Simulation summary

| formula | symmetry | case | functional | remark | result |
|---|---|---|---|---|---|
| hafnium tin sulfide (HfSnS3) | Pnma | point defect V_Hf | r2SCAN+rVV10 with HSE06 band edges | further charges may be stable | ZPL (e⁻ capture at q = 0) 0.84 eV; reorganisation energy λ for electron capture by a centre of charge 0 1.22 eV |
| niobium palladium selenide (Nb2Pd3Se8) | Pbam | point defect V_Pd, 2a position with (x, y, z) = (0, 0, 0) | r2SCAN with HSE06 band edges | - | 0–0 transition energy for hole capture starting from charge state -1 0.62 eV; relaxation energy E_rel (hole capture, initial charge -1) 0.08 eV; PL peak position for radiative hole capture by the -1 charge state 0.54 eV; emission bandwidth at 300 K for hole capture by a center of charge -1 0.15 eV |